{"formula": "orthorhombic FeCuBr4", "sg": "C2221", "xc": "r²SCAN+U+rVV10", "me* along a [mₑ]": 4.4, "electron effective mass me* along the b direction [mₑ]": 6.6, "effective mass of electrons along the crystallographic c axis [mₑ]": 37}